Calculated properties

According to r2SCAN, the sodium scandium neptunium sulfide Na4ScNp3S8 [R-3m] has an electron density of states mass of 0.33 m_e, an effective density of conduction states at 300 K of 4.7e+18 per cm³, a distance to the next conduction band of its spin of 0.09 eV, a distance to the conduction bottom of the other spin of 0.39 eV, a hole mass of 1.3 m_e and a hole density of states mass of 2.7 m_e.
At the rVV10 level, Mg5S3Te2 [I-4m2] shows a volume of 27.0 Å³ per atom.
At the r²SCAN+SOC level, electrons in SrZrO3 [Pnma] shows a highest power factor over relaxation time (with a coefficient of at least 100 microvolt per K, 300 K) of 13 ×10¹⁰ W/(m K² s).
At the r²SCAN+rVV10 level, the potassium calcium samarium bromide KCaSmBr6 [P-31c] shows a volume of 36.0 Å³ per atom.